PET-OMat-S (machine-learned potential) predicts that CePt2Si2 in P4/nmm, tetragonal has a cell volume (Z = 2) of 178.0 Å³ and a volume per atom of 17.80 Å³.
PET-OMat-S+D3(BJ) (machine-learned potential) gives Al4Te2SeS in P3m1, trigonal a cell volume of 212.7 Å³ and a number of formula units Z of 1.
SevenNet-0 (machine-learned potential) predicts that Sn2CGe in R3m, rhombohedral (remark: doubtful: it relaxed to a cell whose proportions differ from the given one's by over 8%) has a cell volume (hexagonal axes, Z = 3) of 258.6 Å³.
r2SCAN+rVV10 gives CrBr2F in Immm, orthorhombic a cell volume of 171.6 Å³, a number of formula units Z of 2 and a volume per atom of 21.45 Å³.
r²SCAN gives BaLaFe2O6 in P4/mmm, tetragonal a cell volume (Z = 1) of 120.6 Å³ and a volume per atom of 12.06 Å³.
MACE-MPA-0 (machine-learned potential) gives tetragonal dimolybdenum nitride a cell volume of 147.5 Å³ and a number of formula units Z of 4.
r²SCAN predicts that CdZrCu4 in F-43m, cubic has a cell volume (Z = 4) of 342.9 Å³ and a volume per atom of 14.29 Å³.
GGA-PBEsol gives KNbS2 in P63/mmc, hexagonal a cell volume (8 atoms) of 156.2 Å³.